First-principles data

r2SCAN+rVV10 run on rhombohedral CaYbSbI (R3m, #160) finished: average net Bader charge per Ca atom = 1.43 e, average net Bader charge per Yb atom = 1.40 e, average net Bader charge per Sb atom = -1.93 e, average net Bader charge per I atom = -0.89 e
DFT (r2SCAN) run on monoclinic ZrPd₈In₂ (C2/m, #12) finished: number of electrons in occupied 5p states per In atom = 2.0, indium 5p band centre (filled states only, Fermi level at zero) = -3.64 eV
r2SCAN with HSE06 band edges run on triclinic Na₂HfSi₂O₇ (P-1, #2), F replacing O, 2i site, fractional coordinates 0.39, 0.37, 0.66, growth regime where this defect forms most readily finished: formation energy with the Fermi level at midgap = 0.08 eV
DFT (r2SCAN) run on hexagonal BaSrPt₂ (P-6m2, #187) finished: real dielectric function ε_1(633 nm) = 2.3, optical dielectric constant (imaginary part, 633 nm) = 5.9
DFT-PBEsol run on rhombohedral Cd₅Sn₃Se₈ (R-3m, #166), (0001) in-plane biaxial strain of +3%, no out-of-plane cell relaxation finished: lowest zone-center optical phonon frequency (negative if imaginary) = 26.79 1/cm
hybrid DFT (HSE06) run on orthorhombic MgCd₂Se₂S (310) (Cmc2₁, #36), outermost layer CdSe, subsurface MgCdSeS, from the bulk band edges finished: surface electron affinity (EA) = 4.2 eV
hybrid DFT (HSE06) run on tetragonal Cu₂BeSiSe₄ (I-42m, #121), Al replacing Be finished: charge-state transition level (0/1+) referenced to the VBM = 1.65 eV, charge-state transition level (0/1+) under the CBM = 0.05 eV
DFT (r2SCAN) run on 3R-CaGe₂ (R-3m, #166) finished: frequency of the highest phonon mode = 248 1/cm, mean vibrational frequency = 164 1/cm, equivalent Debye temperature for the first phonon frequency moment = 315 K, largest phonon DOS gap = 0 1/cm, ZPVE = 30.6 meV atom⁻¹, heat capacity per unit mass at constant volume and 298 K = 0.381 J g⁻¹ K⁻¹
AK13 run on hexagonal BaAs (P-62m, #189) finished: CBM effective mass = 0.47 m_0
r2SCAN+rVV10 run on Ta₂C (0001) on MgTiO₃ (01-12) finished: minimum distance across the interface d_min = 2.05 Å, interface dipole potential = 1.78 eV
DFT (r2SCAN) run on tetragonal Fe₂Sc₃B₂N₃ (I4/mmm, #139) finished: electronic density of states at the Fermi level N(E_F) = 0.25 per eV per atom
DFT (r2SCAN) run on Si (C2/m) finished: CBM effective mass = 0.31 m_0; vs experimental value: Si (phase not stated): electron mass = 0.19 m_e (lowest value of the anisotropic mass)